First-principles data

With WC, we obtain for Al1 Sb1 (space group F4̄3m) a unit cell volume of 232.9 Å³ and a number of atoms in the cell of 8.
Calculations on Ba1 Rh1 Sn4 (space group Cmcm) with r²SCAN yield a volume of the unit cell (24 atoms) of 624.7 Å³.
Calculations on Fe2 Ge3 Mn3 O12 (space group Ia3̄d) with r2SCAN+U yield a unit cell volume of 1773 Å³ and a number of formula units Z of 8.
Calculations on Hg1 Mg1 Na3 O6 Sb1 (space group C2) with r²SCAN yield a volume of the conventional unit cell (24 atoms) of 289.9 Å³.
Calculations on α-BeH2 (space group Ibam) with RPBE yield a volume of the conventional unit cell of 310.3 Å³ and a number of atoms in the cell of 36.
Calculations on AgCuSn2 (space group P-3m1) with MACE-MPA-0 (machine-learned potential) yield a unit cell volume (4 atoms) of 86.95 Å³ and a volume per atom of 21.74 Å³.
With LAK, we obtain for Cu1 W1 (space group P4/nmm) a unit cell volume (4 atoms) of 57.78 Å³.
With r²SCAN, we obtain for S1 Sc8 Se3 Te4 (space group R3̄m) a conventional cell volume (hexagonal axes) of 1079 Å³ and a number of formula units Z of 3.
With DFT-LDA, we obtain for Al2 As1 In1 Sb2 (space group P3m1) a conventional cell volume of 169.3 Å³ and a number of atoms in the cell of 6.
Calculations on TaNbSn4 (space group I422) with SOGGA yield a volume of the conventional unit cell of 258.9 Å³ and a number of formula units Z of 2.
Calculations on Mg5 Se4 Te1 (space group R3m) with PET-OMat-S (machine-learned potential) yield a cell volume V (hexagonal axes) of 851.4 Å³, a number of atoms in the cell of 30 and a volume per atom of 28.38 Å³.
Calculations on As2 Au2 Ba1 Ca1 (space group Pnnm) with r2SCAN+rVV10 yield a unit cell volume of 295.8 Å³ and a number of formula units Z of 2.
Calculations on Pb2 S1 Sn1 Te2 (space group P3m1) with r2SCAN+rVV10 yield a unit-cell volume of 183.3 Å³, a number of formula units Z of 1 and a volume per atom of 30.56 Å³.
With GGA-PBEsol, we obtain for Hf1 P2 Sb2 Zr3 (space group P3m1) a volume of the conventional unit cell of 163.7 Å³ and a number of formula units Z of 1.
Calculations on Ag2 Hf1 (space group P6/mmm) with HSE yield a unit cell volume (Z = 1) of 55.91 Å³.
With HSE, we obtain for HgTe (space group P42/mnm) a unit cell volume (8 atoms) of 299.7 Å³ and a volume per atom of 37.47 Å³.